Calculated properties

monoclinic Ba2CaGa2P4 (space group C2/m)
functional: r2SCAN+rVV10 and r2SCAN
centre of the most intense infrared absorption band: 234 cm^-1
infrared intensity I_IR of the strongest IR-active phonon: 1548 km/mol
sum of IR intensities: 5048 km/mol
max. polar LO freq.: 379 cm^-1